Simulation summary

Q: What does r²SCAN with HSE06 band edges give for O on the C site in tetraboron carbide (B<sub>4</sub>C) (No. 8) (site 2a at 0.57 0 0.92) (remark: further charges may be stable)?
A: The mean phonon energy of the q → q − 1 electron-capture transition with q = +2 is 35 meV.